DFT results

monoclinic Hg2Sn2SbP3 (#5) by r2SCAN+rVV10 → unit cell volume 435.0 Å³, number of formula units Z 2
Ruddlesden–Popper Sr3Sn2O7 (#36) by r2SCAN → unit cell volume (48 atoms) 682.6 Å³
monoclinic AsSb3Se4Te2 (#6) by rVV10 → unit cell volume (10 atoms) 293.1 Å³
CrSAt (Pmmn) by r2SCAN+rVV10 → unit cell volume 160.4 Å³, number of formula units Z 2
monoclinic HfIn (#10) by r2SCAN → unit cell volume (6 atoms) 128.9 Å³
SnGe2SiO8 (C2) by PBEsol → unit cell volume 366.3 Å³, number of atoms in the cell 24
orthorhombic Ca2Mg2AsSe2Cl (#44) by PBEsol → unit cell volume 367.6 Å³, number of atoms in the cell 16
tetragonal TaAs (#109) by rev-vdW-DF2 → unit cell volume 140.2 Å³, number of formula units Z 4, volume per atom 17.52 Å³
zinc-blende HgTe by PBEsol+D3(BJ) → unit cell volume 269.6 Å³, number of atoms in the cell 8
monoclinic Sc2MnGeSi (#12) by r2SCAN → unit cell volume 350.6 Å³, number of formula units Z 4
hexagonal TlFe3Te3 (#176) by r2SCAN → unit cell volume (14 atoms) 329.0 Å³
monoclinic Sr2YScAg2Se6 (#8) by PBEsol → unit cell volume (Z = 2) 584.8 Å³